crystal & symmetry & theory & result \\
\hline
Rh2 Sc1 Y1 & P4/mmm & DFT-r2SCAN & unit cell volume 72.84 Å³; number of formula units Z 1; volume per atom 18.21 Å³ \\
B2 CaCd & - & optB88-vdW & conventional cell volume (2 atoms) 55.50 Å³; volume per atom 27.75 Å³ \\
Mg3 O4 Zn1 & P$\bar{4}$3m & rigid-ion Morse (force field) & unit cell volume 96.02 Å³; number of formula units Z 1 \\
Al1 V1 & P2$_1$/m & SCAN+rVV10 & volume of the conventional unit cell (4 atoms) 55.83 Å³; volume per atom 13.96 Å³ \\
Al1 As1 B1 Sb1 & P3m1 & DFT-PBEsol & unit cell volume 81.81 Å³; number of formula units Z 1 \\
Li4In3AlGe4 & P-43m & r2SCAN+rVV10 & unit cell volume (12 atoms) 238.0 Å³ \\
Be1 Hf3 N1 & Cmcm & DFT-r2SCAN & unit cell volume (20 atoms) 307.6 Å³; volume per atom 15.38 Å³ \\
Cu4 Ni8 Y5 & Imm2 & DFT-r2SCAN & unit cell volume 539.6 Å³; number of formula units Z 2 \\